When free holes in orthorhombic PrBO₃ is calculated with r2SCAN + spin-orbit coupling, the thermopower at 600 K for a doping level of 1e+18 cm⁻³ is 722 μV/K, the thermopower at 600 K for a doping level of 1e+19 cm⁻³ is 524 μV/K, the thermopower at 600 K for a doping level of 1e+20 cm⁻³ is 327 μV/K and the thermopower at 600 K for a doping level of 1e+21 cm⁻³ is 143 μV/K.
We ran r2SCAN+rVV10 on C₁₃H₁₀N₄ (Cc) and found that its hole eff. mass (c direction) is 1.0 m_0 and its hole effective mass along the a axis is 4.3 m_0.
When La₂(C₃H₂O₆)₃·6H₂O (R32) is calculated with r2SCAN+rVV10, the m*_DOS (electrons) is 15 m_0, the effective conduction band density of states (300 K) is 1.5e+21 cm^-3, the CB1–CB2 separation is 0.00 eV, the effective mass of holes is 4.2 m_0, the valence band DOS mass is 6.1 m_0 and the effective density of states for holes at T = 300 K is 3.8e+20 cm^-3.
We ran r²SCAN on Ru3Si4 (C2/m) and found that its mean atomic volume is 14.6 Å3/atom.
When As4 K6 Mg3 S14 (I2₁3) is calculated with HSE06, the computed minimum direct energy gap is 2.99 eV, the ρ is 2.34 g/cm^3 and the E_compound − E_competing phases is 28 meV per atom.
We ran r²SCAN on Ba6Sr3Ca2 (C2/m) and found that its atomization energy per atom is 1.94 eV atom⁻¹ and its ρ is 2.92 g/cm^3.
We ran r²SCAN on Al1 Au1 Ca1 Ga1 (Cmc2₁) and found that its σ_abs/V for a small spherical nanoparticle in water at λ = 400–700 nm is 13 μm²/μm³ and its σ_abs/V for a small spherical nanoparticle in water at λ = 700–1350 nm is 6.3 μm²/μm³.
We ran LAK on Pt5 Sr1 (P6/mmm) ((101̄0) in-plane biaxial strain of +2.4%) and found that its mean density of states in a window of roughly ±0.2 eV centred on EF is 0.593 states/eV per atom.
We ran r²SCAN on Ga1 Rh2 Y2 (Immm) and found that its yttrium electric field gradient (Vzz) is -5.19 ×10²¹ V/m², its ηQ(Y) is 0.61, its rhodium electric field gradient (Vzz) is -14.0 ×10²¹ V/m², its ηQ(Rh) is 0.87, its gallium electric field gradient (Vzz) is 11.0 ×10²¹ V/m² and its ηQ(Ga) is 0.61.
When B6 Ba3 F2 O11 (P2₁) is calculated with r²SCAN, the distance to the convex hull is 0.0 meV per atom, the atomization energy per atom is 6.51 eV atom⁻¹ and the ρ is 4.31 g/cm^3.
We ran PBEsol on a neutral vacant antimony site (7-fold site) in Ba7 O1 Sb4 (C2/m) (calculated in a cell of 36 atoms) (remark: doubtful) and found that its total spin magnetic moment of the cell is 0.000 μB and its maximum spin magnetic moment on a single atom is 0.000 μB.
When Al4 C1 O4 (Cmc2₁) ((001) in-plane biaxial strain of -0.5%) is calculated with r2SCAN+D3(BJ)-ATM (remark: without LO-TO splitting), the highest Γ-point phonon frequency is 932 cm^-1.
When Ni2 Sc1 Si2 (I4/mmm) is calculated with HISS, the lowest zone-center optical phonon frequency (negative if imaginary) is 171.6 cm^-1.
We ran r²SCAN on LaMgRuIn3 (Pmma) and found that its magnitude of CQ(Mg) is 13.6 MHz, its maximum magnesium nuclear quadrupole resonance (NQR) frequency is 4.03 MHz, its ruthenium electric field gradient (Vzz) is 11.5 ×10²¹ V/m², its ηQ(Ru) is 0.12, its magnitude of CQ(Ru) is 128 MHz and its maximum ruthenium nuclear quadrupole resonance (NQR) frequency is 38.2 MHz.
We ran r2SCAN+rVV10 on cubic PrB₆ (111) on trigonal La₂O₃ (0001) and found that its shortest interatomic distance across the interface is 1.51 Å and its interface dipole Δ is 1.15 eV.
When Nb6 Ta1 (I4/mmm) ((001) in-plane biaxial strain of +1.6%) is calculated with MACE-MPA-0 (machine-learned potential), the mean atomic volume is 18.5 Å3/atom.
When Al2 Hf2 O12 Si1 Sr3 (I4₁/acd) is calculated with an estimate of Ce³⁺'s light (r2SCAN+U ΔSCF and a learned potential's force constants, scaled to measurement), the estimated Eem (Ce³⁺, 5d→4f) is 2.57 eV.
We ran HSE06 on Co1 O12 Ra4 Re2 (R3̄m) and found that its largest sphere-integrated Co moment magnitude is 2.69 μB.
When Ag2 F8 Ru1 (C2/m) is calculated with r²SCAN, the silver electric field gradient (Vzz) is 6.18 ×10²¹ V/m², the ηQ(Ag) is 1, the ruthenium electric field gradient (Vzz) is 2.93 ×10²¹ V/m², the ηQ(Ru) is 0.04, the magnitude of CQ(Ru) is 32.6 MHz and the maximum ruthenium nuclear quadrupole resonance (NQR) frequency is 9.77 MHz.
When trigonal ZrTe₂ (0001) on X₁-La₂SiO₅ (101̄) is calculated with r2SCAN+rVV10 (remark: this method failed a lab check: work of separation), the work per unit area to separate the interface into two free surfaces is 0.328 J m⁻².
When Au3 Bi2 In2 (C2/m) is calculated with r2SCAN+rVV10, the indium electric field gradient (Vzz) is -5.12 ×10²¹ V/m², the ηQ(In) is 0.42, the magnitude of CQ(In) is 95.5 MHz, the maximum indium nuclear quadrupole resonance (NQR) frequency is 15.7 MHz, the bismuth electric field gradient (Vzz) is 17.2 ×10²¹ V/m² and the ηQ(Bi) is 0.02.
We ran HSE06+BSE on A-type Y₂O₃ (P3̄m1) (uniaxial strain ε = -3% along [112̄0]) and found that its index of refraction n at a wavelength of 589 nm accounting for electron-hole attraction is 2.161. Experiment gives unstrained Y2O3 (Ia-3) a refractive index of 1.92 (at 589 nm).
When the (10-1) surface of KNdGeS4 (P21) (ending in Nd over S, from the bulk band edges) is calculated with r2SCAN+rVV10 (remark: 4f levels left out), the surface electron affinity χ is 2.69 eV.
We ran r2SCAN+rVV10 on cubic PbS (100) on tetragonal TeO₂ (101) and found that its work per unit area to separate the interface into two free surfaces is 0.458 J m⁻², its shortest interatomic distance across the interface is 2.52 Å and its interface dipole Δ is 0.0466 eV.